Simulation summary

r2SCAN gives Al(SeO$_4$)F in C2/c, no. 15 a V$_{zz}$ at the F nucleus of 11.7 ×10²¹ V/m² and an EFG asymmetry (F) of 0.13.
r2SCAN predicts that intermetallic ScPdCuAl in F$\bar{4}$3m, no. 216 has an Im ε$_{inter}$ at ħω = 0.5 eV of 71, an Im ε$_{inter}$ at ħω = 0.75 eV of 33, an Im ε$_{inter}$ at ħω = 1 eV of 20, an Im ε$_{inter}$ at ħω = 1.25 eV of 34, an Im ε$_{inter}$ at ħω = 1.5 eV of 19 and an Im ε$_{inter}$ at ħω = 2 eV of 7.1.
r2SCAN+rVV10 with HSE06 band edges predicts that Te on Cd's site in MgCdTe2 in I-42d (in the growth that favours it most) (remark: further charges may be stable) has an E$_{form}$ at the VBM (q = +2) of 0.66 eV, an E$_{form}$ at the VBM (q = +1) of 0.94 eV, an E$_{form}$ at the VBM (q = 0) of 1.63 eV, an E$_{form}$ at the VBM (q = -1) of 3.34 eV and an E$_{form}$ at the VBM (q = -2) of 4.97 eV.
r2SCAN gives Na$_2$Ni$_2$ZrS$_4$ (sodium nickel zirconium sulfide) in P$\bar{1}$, no. 2 an electron effective mass m$_n$* (density of states) of 0.69 m0, an effective density of states at the conduction band edge at room temperature of 1.4e+19 cm⁻³, an energy separation to the next conduction band of the same spin of 0.17 eV, an effective mass of holes of 0.82 m0, a m$_{dh}$* of 4.4 m0 and a valence band effective density of states N$_v$ at room temperature of 2.3e+20 cm⁻³.
HSE06 predicts that LiGeSbTe$_3$ in P2$_1$/m, no. 11 has a net magnetization of 0.00 μB per atom.
r2SCAN gives intermetallic Ba$_5$Rh$_2$Au$_2$ in Cmce, no. 64 a shortest Rh–Rh bond length of 2.72 Å, a minimum Ba–Rh interatomic distance of 3.19 Å and a minimum Ba–Au interatomic distance of 3.38 Å.
r2SCAN gives intermetallic Sc$_2$CuAu in P4/mmm, no. 123 an unscreened Drude plasma energy of 5.20 eV, a lowest principal unscreened plasma frequency of 5.00 eV, a lowest bulk plasmon energy of 12.44 eV, a plasmonic quality factor −ε$_1$/ε$_2$ at 633 nm of 0.46, an α$_s$ (opaque sample) of 41 % and a visible light transmittance of a 10 nm film of 56 %.
r2SCAN+U gives RaCoF$_6$ (radium cobalt fluoride) in P$\bar{1}$, no. 2 a hull distance of 0.0 meV atom⁻¹, a ρ of 5.88 g/cc and a ΔE$_f$ with SOC of -2.774 eV per atom.
r2SCAN gives LaPtCuGe$_2$ (lanthanum platinum copper germanide) in P4/nmm, no. 129 a ΔE$_f$ of -0.83 eV per atom.
r2SCAN with HSE06 band edges predicts that the point defect Nd$_{\mathrm{Sr}}$ in SrAs$_2$O$_6$ in P$\bar{3}$1m, no. 162 (in the growth that favours it most) has a formation energy with the Fermi level at midgap of -0.02 eV.
r2SCAN+rVV10 with HSE06 band edges gives Fm-3m RbF(100) on Fm-3m Na2S(111) a barrier height for holes going from RbF to Na$_2$S of -3.79 eV and a barrier height for electrons going from Na$_2$S to RbF of 0.363 eV.
r2SCAN gives intermetallic Hf$_4$MnIn$_3$ in P4/mmm, no. 123 a V$_{zz}$ at the Mn nucleus of -3.53 ×10²¹ V/m², an EFG asymmetry (Mn) of 0.00, a modulus of the manganese nuclear quadrupole coupling e²Qq/h of 28.2 MHz and a highest nuclear quadrupole resonance frequency of manganese of 8.45 MHz.
r2SCAN, by a search for non-collinear orders predicts that LaFeO3 in Cmcm has a net moment μ$_{net}$ with unconstrained spin directions of 0.00 μB per formula unit.
r2SCAN predicts that Ni$_8$Pt$_2$Sb (nickel platinum antimonide) in C2/m, no. 12 has a Pt spin moment magnitude (with SOC) of 0.29 μ_B and a total spin magnetic moment with spin-orbit coupling of 4.59 μB per formula unit.
r2SCAN gives intermetallic La$_5$Pd$_2$Ga in I4/mcm, no. 140 a Fermi-level density of states of 0.60 per eV per atom.
r2SCAN gives intermetallic NbPd$_6$Sn in P4/mmm, no. 123 a Nb 4d contribution to N(E$_F$) in states per eV per Nb atom of 1.40, a Pd 4d contribution to N(E$_F$) in states per eV per Pd atom of 0.27, a Sn 5s contribution to N(E$_F$) in states per eV per Sn atom of 0.019 and a Sn 5p contribution to N(E$_F$) in states per eV per Sn atom of 0.76.